Computed values

27R-SiC [R3m, no. 160], (0001) in-plane biaxial strain of -0.8% by PBEsol => static k value 10.6; vs measured: unstrained SiC (hexagonal, P63mc): static permittivity 10 (300 K)
SrTe3O8 [P42/m] by r2SCAN => E(VB) − E(VB−1) 0.00 eV
orthorhombic Bi2Se3 [Pnma, no. 62] by r2SCAN+rVV10 => avg. Bader vol. (Bi) 24.8 Å³, avg. Bader vol. (Se) 30.9 Å³
NbNa2FrO4 [I-42m, no. 121] by r2SCAN => EFG tensor eigenvalue V_zz for Nb -3.95 ×10²¹ V/m², asymmetry parameter of the electric field gradient at Nb 0.00, Nb quadrupolar coupling magnitude 30.6 MHz, highest zero-field quadrupole resonance frequency of the Nb nuclei 5.10 MHz, EFG tensor eigenvalue V_zz for O -1.36 ×10²¹ V/m², asymmetry parameter of the electric field gradient at O 0.58
rock-salt MgO, (Ti_Mg + Na_Mg) complex by r2SCAN => relative energy of the most stable configuration found at 4.21 Å separation (q = +1, closest pair set to zero) 0.04 eV
NiTi6P2 [P-62m, no. 189] by r2SCAN => Ti 3d projected DOS at the Fermi level (states/eV per Ti atom) 1.02, Ni 3d projected DOS at the Fermi level (states/eV per Ni atom) 0.37, P 3p projected DOS at the Fermi level (states/eV per P atom) 0.059
Ba3Al2P4 [Pnma], at 600 K by r2SCAN+rVV10 => 100 × F_cubic/F_harmonic at classical thermal displacements 28, percentage contribution of four-phonon processes to the scattering of heat-carrying phonons 9, coherence contribution to lattice thermal conductivity in percent 19
KH2PO4 [P-1, no. 2] by r2SCAN => stiffness matrix element C24 1.9 GPa, stiffness matrix element C25 0.0 GPa, stiffness matrix element C26 7.4 GPa, stiffness matrix element C34 3.3 GPa, stiffness matrix element C35 2.8 GPa, stiffness matrix element C36 -1.5 GPa
ScAs on Ga2AsP(001) by r2SCAN with HSE06 band edges (remark: this method failed a lab check: a barrier's change between two contacts on one III–V crystal; this method failed a lab check: a barrier's change between two nitrides or other such compounds on Si or Ge) => n-type Schottky barrier 1.52 eV, p-type Schottky barrier 0.29 eV
Mo2VSi [Ama2, no. 40] by r2SCAN (remark: metallic, and in good metals electrons carry most of the heat) => B/G 1.75, longitudinal sound velocity 7.37 km s⁻¹, S-wave velocity V_S 4.20 km s⁻¹, average acoustic velocity 4.67 km s⁻¹, Debye temperature (Θ_D) 577 K, κ_min 1.5 W/m·K
Zn2Au4MgSr [R-3m, no. 166] by r2SCAN => Sr 4d projected DOS at the Fermi level (states/eV per Sr atom) 0.54, Au 5d projected DOS at the Fermi level (states/eV per Au atom) 0.057, Zn 3d projected DOS at the Fermi level (states/eV per Zn atom) 0.005
Rh2Si [Fm-3m, no. 225] by r2SCAN => mean Bader charge on rhodium atoms -0.59 e, mean Bader charge on silicon atoms 1.18 e
Y2CaO4 [Pnma, no. 62], (010) facet, atoms: as cut by r2SCAN => surface ionization energy (IE) calculated with a semilocal XC functional 4.73 eV, surface semi-local DFT electron affinity (EA) 0.48 eV
NiSb3P6O24 [R3, no. 146] by r2SCAN+U => ab-plane hole mass 33 m_e, hole effective mass along [001] 16 m_e
vertical GaTe/BiI3 heterostructure of monolayers by r2SCAN+rVV10 with HSE06 band edges (remark: this method failed a lab check: barrier for holes) => VBO (bottom layer relative to the top layer) -1.165 eV
La5As3 [P6_3/mcm, no. 193] by LDA => near-Fermi-level density of states (DOS, window half-width ≈ 0.4 eV) 0.908 states/eV per atom